DFT results

zinc-blende gallium antimonide, Sb vacancy (V_Sb)
functional: HSE06 hybrid DFT
remark: v_Sb(-1) can rearrange into a lower defect; v_Sb can rearrange into a lower defect
metastable E(0/1−) - E_VBM: 0.29 eV
metastable E_CBM - E(0/1−): 0.46 eV